{"formula": "hexagonal CsC₆", "sg": "P6/mmm, #191", "xc": "r²SCAN, harmonic", "min ω_opt(Γ) (r2SCAN, < 0 if imaginary) [1/cm]": 53, "r2SCAN wavenumber of the highest optical mode at Γ excluding the non-analytical term [1/cm]": 1396, "lowest cell-doubling phonon frequency (r2SCAN, negative if imaginary) [1/cm]": 17, "frequency of the most unstable phonon mode from r2SCAN (negative, or 0 if all modes are stable) [1/cm]": 0, "ω_max (r2SCAN) [1/cm]": 1503, "mean vibrational frequency from the r²SCAN functional [1/cm]": 763}